Simulation summary

BiSF [P63mc] was studied in PBEsol+SOC, where its volume of the conventional unit cell (Z = 2) equals 127.5 Å³.
Within DFT (PBEsol), TaNb5O15 [P1] is found to have a unit-cell volume (Z = 1) of 266.8 Å³.
Within PET-MAD-S 1.6+D3(BJ) (machine-learned potential), ZrSn2S4Se2 [C2/m] is found to have a conventional cell volume (Z = 2) of 433.8 Å³.
Within PET-OMat-S (machine-learned potential), TiNbCo2Cu [Ama2] is found to have a unit-cell volume (Z = 8) of 551.2 Å³.
Within DFT (PBEsol), Mg2PdNi [P4/mmm] is found to have a unit-cell volume (Z = 1) of 58.47 Å³ and a volume per atom of 14.62 Å³.
SrSiNb2O8 [C2/m] was studied in r2SCAN meta-GGA, where its unit-cell volume equals 344.0 Å³ and its number of atoms in the cell equals 24.
Within GFN1-xTB (tight binding), SnSi3 [Pmn21] is found to have a unit cell volume (8 atoms) of 192.9 Å³.
Within r2SCAN meta-GGA, LaMnGa2Al [I-4m2] is found to have a unit-cell volume of 201.5 Å³ and a number of formula units Z of 2.
C16H22Br6F2P2Sn [P-1] was studied in SevenNet-l3i5+D3(BJ) (machine-learned potential), where its unit-cell volume (49 atoms) equals 635.5 Å³.
MgGa2GeN4 [Pmm2] was studied in HISS, where its volume of the conventional unit cell equals 91.01 Å³ and its number of atoms in the cell equals 8.
Al3PAs2 [P-3m1] was studied in PBEsol+D3, where its volume of the conventional unit cell (6 atoms) equals 102.8 Å³.
Within DFT (PBE), YAu6In [P4/mmm] is found to have a volume of the conventional unit cell of 157.2 Å³ and a number of formula units Z of 1.
Within rev-vdW-DF2, ZnSnSe2 [P4mm] is found to have a unit cell volume of 421.4 Å³ and a number of formula units Z of 4.
ordered LiZnGaAs0.5P1.5 [P-4m2] was studied in HSE06 hybrid DFT, where its volume of the conventional unit cell equals 180.9 Å³, its number of atoms in the cell equals 10 and its volume per atom equals 18.09 Å³.
Within revPBE+D3(BJ), lithium bismuthide [P63/mmc] is found to have a cell volume of 151.1 Å³, a number of formula units Z of 2 and a volume per atom of 18.88 Å³.
HgIn2SeTe3 [P1] was studied in PET-OMat-S (machine-learned potential), where its volume of the conventional unit cell equals 250.4 Å³ and its number of atoms in the cell equals 7.
La3Pd2Au3 [Cmcm] was studied in PET-OMAD-S (machine-learned potential), where its volume of the conventional unit cell (Z = 4) equals 748.3 Å³.
CaMgTl2I6 [Pm] was studied in r2SCAN+rVV10+SOC, where its unit-cell volume equals 387.6 Å³ and its number of formula units Z equals 1.
Within HSE06 hybrid DFT, cesium tetrafluoroborate [P4/nbm] is found to have a unit-cell volume of 224.3 Å³ and a number of formula units Z of 2.
CoPSe [Pbca] was studied in PET-OMat-S (machine-learned potential), where its unit cell volume equals 357.3 Å³ and its number of formula units Z equals 8.
Within r2SCAN meta-GGA, CdSi12O24 [Cm] is found to have a conventional cell volume of 1228 Å³ and a number of formula units Z of 2.
TeBr2Cl2 [P2/c] was studied in r2SCAN+rVV10, where its cell volume V (10 atoms) equals 319.2 Å³.
TiO2 [Fd-3m] was studied in r2SCAN meta-GGA, where its unit cell volume (Z = 8) equals 581.3 Å³.
Within r2SCAN meta-GGA, Ag3GeTe4 [Pmn21] is found to have a unit cell volume of 495.8 Å³ and a number of formula units Z of 2.
Zn2Cd2O3S [P4/mmm] was studied in DFT (PBE), where its volume of the unit cell equals 109.1 Å³ and its number of atoms in the cell equals 8.
calcium selenide [P63/mmc] was studied in r2SCAN meta-GGA, where its cell volume V (4 atoms) equals 127.5 Å³ and its volume per atom equals 31.87 Å³.
Co7Pt [Fm-3m] was studied in r2SCAN meta-GGA, where its volume of the unit cell equals 370.2 Å³ and its number of atoms in the cell equals 32.
Within PBE+U, Mn2PbO4 [Ama2] is found to have a conventional cell volume of 459.5 Å³, a number of formula units Z of 4 and a volume per atom of 16.41 Å³.
K3NaFeCl6 [C2/m] was studied in r2SCAN+U+rVV10, where its cell volume V (22 atoms) equals 618.4 Å³.
L21 Rh2MnSi was studied in r2SCAN+rVV10, where its unit cell volume (16 atoms) equals 209.0 Å³ and its volume per atom equals 13.06 Å³.
Within r2SCAN meta-GGA, rock-salt lead sulfide is found to have a unit-cell volume of 213.3 Å³ and a number of atoms in the cell of 8.
hexagonal gallium telluride [P63/mmc] was studied in r2SCAN+D3(BJ), where its unit cell volume equals 242.8 Å³ and its number of formula units Z equals 4.